DFT (r2SCAN) gives RbTe3O6F (R-3) a ΔH_f of -1.42 eV atom⁻¹.
DFT (r2SCAN) gives Ru3Ge (Pm-3m) a ΔH_f of 0.22 eV atom⁻¹.
DFT (r2SCAN) gives LiRhAl2 (Fm-3m) a ΔH_f of -0.74 eV atom⁻¹.
DFT (r2SCAN) predicts that LaCu2Si (P63/mmc) has a ΔH_f of -0.42 eV atom⁻¹.